crystal & symmetry & functional & result \\
\hline
C₁₆H₂₀N₂O₆ & P1̄, triclinic & r²SCAN+rVV10 & electrons per atom (filled shells, C 2p) 2.8; band centre from the valence band top (filled shells, C 2p) -4.96 eV; electrons per atom (filled shells, H 1s) 0.7; band centre from the valence band top (filled shells, H 1s) -5.57 eV; electrons per atom (filled shells, O 2p) 4.6; band centre from the valence band top (filled shells, O 2p) -3.26 eV \\
Ca2In8Ga & P4/mmm & r2SCAN & electrons per atom (filled shells, In 5s) 1.3; band centre from the Fermi level (filled shells, In 5s) -4.98 eV; electrons per atom (filled shells, In 5p) 2.0; band centre from the Fermi level (filled shells, In 5p) -2.95 eV; electrons per atom (filled shells, Ga 4s) 1.1; band centre from the Fermi level (filled shells, Ga 4s) -6.48 eV \\